Formula, Symmetry, Functional, Remark, Result
"amorphous HfBaAlOxNy (Hf:Ba:Al = 68:19:13, O:N = 69:31)", -, r²SCAN+rVV10, a learned potential made the glass, vibrational contribution to the entropy at 300 K 2.65 k_B per atom; vibrational zero-point energy 66.0 meV/atom
MnCoS2, P-4m2, PBEsol+DMFT, -, electronic heat capacity coefficient 12.012 mJ/(mol K²)
Sc₃Ni₄Sn₂Si₂, "Immm, orthorhombic", r²SCAN, -, formation energy relative to the convex hull 38 meV/atom; energy of cohesion 4.92 eV/atom; electronic density of states at the Fermi level N(EF) 0.43 per eV per atom; bare electronic specific heat coefficient γ 11.2 mJ/(mol K²); theoretical density 6.30 g/cm^3; E_form (SOC) -0.686 eV/atom
Ni₄Pd₃Al, "Fmmm, orthorhombic", PBEsol+DMFT, -, electronic heat capacity coefficient 82.96 mJ/(mol K²)
Sr₂Ru₂Rh₃B₄, "Fmmm, orthorhombic", r²SCAN, -, formation energy relative to the convex hull 16 meV/atom; energy of cohesion 5.72 eV/atom; electronic density of states at the Fermi level N(EF) 0.44 per eV per atom; bare electronic specific heat coefficient γ 11.3 mJ/(mol K²); theoretical density 7.65 g/cm^3
lanarkite-type Pb₂O(SeO₄), -, r²SCAN, -, entropy of lattice vibrations at 50 K 43.2 J/(mol K); entropy of lattice vibrations at 100 K 98.4 J/(mol K); entropy of lattice vibrations at 200 K 179.2 J/(mol K); entropy of lattice vibrations at 298 K 238.4 J/(mol K); entropy of lattice vibrations at 600 K 360.8 J/(mol K); entropy of lattice vibrations at 1000 K 457.6 J/(mol K)
La₂Rh₃Sn₅, "Cmc2₁, orthorhombic", r²SCAN, -, formation energy relative to the convex hull 13 meV/atom; energy of cohesion 4.82 eV/atom; electronic density of states at the Fermi level N(EF) 0.52 per eV per atom; bare electronic specific heat coefficient γ 12.3 mJ/(mol K²); theoretical density 8.79 g/cm^3; E_form (SOC) -0.773 eV/atom
CaPt₂In₂, "P2₁/m, monoclinic", r²SCAN, -, formation energy relative to the convex hull 48 meV/atom; energy of cohesion 4.43 eV/atom; electronic density of states at the Fermi level N(EF) 0.40 per eV per atom; bare electronic specific heat coefficient γ 4.70 mJ/(mol K²); theoretical density 9.74 g/cm^3; E_form (SOC) -0.745 eV/atom